Simulation summary

C16H30N2O4 in No. 5 by r2SCAN+rVV10 shifted to the HSE06 gap -> long-wavelength limit of the optical refractive index n∞ 1.57, high-frequency relative permittivity 2.45, refractive index n (λ = 589 nm) 1.58, optical anisotropy Δn in the long-wavelength limit 0.062, refractive-index anisotropy at 589 nm 0.066, Abbe number (νd) 65
Ba2CaGa2As4 in No. 12 by r2SCAN+rVV10 shifted to the HSE06 gap -> long-wavelength limit of the optical refractive index n∞ 3.34, high-frequency relative permittivity 11.2, refractive index n (λ = 589 nm) 3.75, optical anisotropy Δn in the long-wavelength limit 0.235, refractive-index anisotropy at 589 nm 0.333, direct-transition absorption onset at α = 1 × 10⁴ cm⁻¹ 0.62 eV
C10H12IN5O3 in No. 4 by r2SCAN+rVV10 shifted to the HSE06 gap -> long-wavelength limit of the optical refractive index n∞ 1.80, high-frequency relative permittivity 3.25, refractive index n (λ = 589 nm) 1.85, optical anisotropy Δn in the long-wavelength limit 0.335, refractive-index anisotropy at 589 nm 0.378, Abbe number (νd) 25
Sr2CrHfO6 in No. 87 by r2SCAN+U shifted to the HSE06 gap -> long-wavelength limit of the optical refractive index n∞ 2.16, high-frequency relative permittivity 4.66, refractive index n (λ = 589 nm) 2.26, optical anisotropy Δn in the long-wavelength limit 0.155, refractive-index anisotropy at 589 nm 0.241, direct-transition absorption onset at α = 1 × 10⁴ cm⁻¹ 2.71 eV
C11H17NO3 in No. 1 by r2SCAN+rVV10 shifted to the HSE06 gap -> long-wavelength limit of the optical refractive index n∞ 1.61, high-frequency relative permittivity 2.58, refractive index n (λ = 589 nm) 1.62, optical anisotropy Δn in the long-wavelength limit 0.104, refractive-index anisotropy at 589 nm 0.114, Abbe number (νd) 52
AlNbBr8 in No. 63 by r2SCAN+rVV10 shifted to the HSE06 gap -> long-wavelength limit of the optical refractive index n∞ 2.11, high-frequency relative permittivity 4.46, refractive index n (λ = 589 nm) 2.31, optical anisotropy Δn in the long-wavelength limit 0.142, refractive-index anisotropy at 589 nm 0.236, direct-transition absorption onset at α = 1 × 10⁴ cm⁻¹ 2.64 eV
C28H24HgN2O2S2 in No. 2 by r2SCAN+rVV10 shifted to the HSE06 gap -> long-wavelength limit of the optical refractive index n∞ 1.84, high-frequency relative permittivity 3.40, refractive index n (λ = 589 nm) 1.90, optical anisotropy Δn in the long-wavelength limit 0.206, refractive-index anisotropy at 589 nm 0.240, Abbe number (νd) 20
KBe2F5 in No. 5 by r2SCAN shifted to the HSE06 gap -> long-wavelength limit of the optical refractive index n∞ 1.34, high-frequency relative permittivity 1.80, refractive index n (λ = 589 nm) 1.35, optical anisotropy Δn in the long-wavelength limit 0.002, refractive-index anisotropy at 589 nm 0.002, Abbe number (νd) 140
La2NiO3F2 in No. 66 by r2SCAN+U shifted to the HSE06 gap -> long-wavelength limit of the optical refractive index n∞ 1.94, high-frequency relative permittivity 3.77, refractive index n (λ = 589 nm) 1.98, optical anisotropy Δn in the long-wavelength limit 0.028, refractive-index anisotropy at 589 nm 0.034, Abbe number (νd) 41
CsMgAs in P4/nmm by r2SCAN+rVV10 shifted to the HSE06 gap -> long-wavelength limit of the optical refractive index n∞ 2.56, high-frequency relative permittivity 6.55, refractive index n (λ = 589 nm) 2.89, optical anisotropy Δn in the long-wavelength limit 0.049, refractive-index anisotropy at 589 nm 0.131, direct-transition absorption onset at α = 1 × 10⁴ cm⁻¹ 2.08 eV
C12H8O3 in No. 2 by r2SCAN+rVV10 shifted to the HSE06 gap -> long-wavelength limit of the optical refractive index n∞ 1.88, high-frequency relative permittivity 3.55, refractive index n (λ = 589 nm) 1.97, optical anisotropy Δn in the long-wavelength limit 0.613, refractive-index anisotropy at 589 nm 0.745, Abbe number (νd) 12
RbY(SO4)2 in No. 13 by r2SCAN shifted to the HSE06 gap -> long-wavelength limit of the optical refractive index n∞ 1.61, high-frequency relative permittivity 2.59, refractive index n (λ = 589 nm) 1.62, optical anisotropy Δn in the long-wavelength limit 0.042, refractive-index anisotropy at 589 nm 0.044, Abbe number (νd) 77
Cm2PoS2 in No. 164 by r2SCAN+rVV10 shifted to the HSE06 gap -> long-wavelength limit of the optical refractive index n∞ 2.78, high-frequency relative permittivity 7.72, refractive index n (λ = 589 nm) 3.04, optical anisotropy Δn in the long-wavelength limit 0.002, refractive-index anisotropy at 589 nm 0.010, direct-transition absorption onset at α = 1 × 10⁴ cm⁻¹ 2.88 eV
PbHgBr2 in No. 166 by r2SCAN shifted to the HSE06 gap with spin–orbit coupling -> long-wavelength limit of the optical refractive index n∞ 2.34, high-frequency relative permittivity 5.50, refractive index n (λ = 589 nm) 2.64, optical anisotropy Δn in the long-wavelength limit 0.002, refractive-index anisotropy at 589 nm 0.030, direct-transition absorption onset at α = 1 × 10⁴ cm⁻¹ 2.28 eV
C9H8N4 in P21 by r2SCAN+rVV10 shifted to the HSE06 gap -> long-wavelength limit of the optical refractive index n∞ 2.04, high-frequency relative permittivity 4.16, refractive index n (λ = 589 nm) 2.27, optical anisotropy Δn in the long-wavelength limit 0.347, refractive-index anisotropy at 589 nm 0.593, Abbe number (νd) 4.0
cadmium metasilicate in No. 15 by r2SCAN shifted to the HSE06 gap -> long-wavelength limit of the optical refractive index n∞ 1.75, high-frequency relative permittivity 3.06, refractive index n (λ = 589 nm) 1.77, optical anisotropy Δn in the long-wavelength limit 0.052, refractive-index anisotropy at 589 nm 0.056, Abbe number (νd) 53 [experiment: CdSiO3 (orthorhombic): refractive index 1.739 (at 589 nm)]
BiMnS2Cl in No. 62 by r2SCAN shifted to the HSE06 gap -> long-wavelength limit of the optical refractive index n∞ 2.71, high-frequency relative permittivity 7.36, refractive index n (λ = 589 nm) 2.95, optical anisotropy Δn in the long-wavelength limit 0.192, refractive-index anisotropy at 589 nm 0.269, Abbe number (νd) 8.4
rubidium pentafluoroantimonate in No. 63 by r2SCAN shifted to the HSE06 gap -> long-wavelength limit of the optical refractive index n∞ 1.56, high-frequency relative permittivity 2.42, refractive index n (λ = 589 nm) 1.57, optical anisotropy Δn in the long-wavelength limit 0.056, refractive-index anisotropy at 589 nm 0.060, Abbe number (νd) 45
BaAg2MgF6 in No. 14 by r2SCAN shifted to the HSE06 gap -> long-wavelength limit of the optical refractive index n∞ 1.58, high-frequency relative permittivity 2.51, refractive index n (λ = 589 nm) 1.60, optical anisotropy Δn in the long-wavelength limit 0.011, refractive-index anisotropy at 589 nm 0.013, Abbe number (νd) 59
LiEu2Al(CN2)4 in No. 15 by r2SCAN shifted to the HSE06 gap -> long-wavelength limit of the optical refractive index n∞ 1.92, high-frequency relative permittivity 3.69, refractive index n (λ = 589 nm) 2.06, optical anisotropy Δn in the long-wavelength limit 0.591, refractive-index anisotropy at 589 nm 0.700, direct-transition absorption onset at α = 1 × 10⁴ cm⁻¹ 2.34 eV
Rb3Ba2RuO6 in No. 12 by r2SCAN shifted to the HSE06 gap -> long-wavelength limit of the optical refractive index n∞ 2.01, high-frequency relative permittivity 4.06, refractive index n (λ = 589 nm) 2.11, optical anisotropy Δn in the long-wavelength limit 0.061, refractive-index anisotropy at 589 nm 0.076, Abbe number (νd) 11
Ba2CaBi2 in Ibam by r2SCAN shifted to the HSE06 gap with spin–orbit coupling -> long-wavelength limit of the optical refractive index n∞ 3.04, high-frequency relative permittivity 9.23, refractive index n (λ = 589 nm) 3.61, optical anisotropy Δn in the long-wavelength limit 0.144, refractive-index anisotropy at 589 nm 0.781, direct-transition absorption onset at α = 1 × 10⁴ cm⁻¹ 0.91 eV
TeAt3 in No. 12 by r2SCAN+rVV10 shifted to the HSE06 gap -> long-wavelength limit of the optical refractive index n∞ 3.30, high-frequency relative permittivity 10.9, refractive index n (λ = 589 nm) 6.17, optical anisotropy Δn in the long-wavelength limit 1.464, refractive-index anisotropy at 589 nm 5.616, direct-transition absorption onset at α = 1 × 10⁴ cm⁻¹ 1.71 eV